Calculated properties

Within r²SCAN+rVV10, RbLiBeI4 (P21/m) is found to have a theoretical E_g of 4.12 eV.
ScTiO2(BO3) (Cc) (temperature: 300, grain: 20) was studied in Boltzmann equation in PET-MAD, on a structure that the potential relaxed and DFT didn't, where its directionally averaged lattice contribution to the thermal conductivity at 300 K (MLFF + BTE) equals 5.12 W m-1 K-1, its MLIP-BTE lattice thermal conductivity κ_L in the best-conducting direction at 300 K equals 6.37 W m-1 K-1, its smallest principal value of the MLIP-based BTE lattice thermal conductivity tensor at 300 K equals 4.35 W m-1 K-1, its κ_L,max/κ_L,min at 300 K (MLIP, BTE) equals 1.46, its MLIP-BTE average κ_lat at 300 K with no isotope scattering equals 5.15 W m-1 K-1 and its avg. phonon linewidth/frequency (300 K, BTE, ML potential) equals 2.10 %.